crystal & space group & functional & result \\
\hline
intermetallic Fe2BeAl3 & Fd-3m & r2SCAN & energy of formation -0.20 eV per atom \\
O12 Rh2 S3 & R-3 & r2SCAN & mean electron mass 5.80 electron masses \\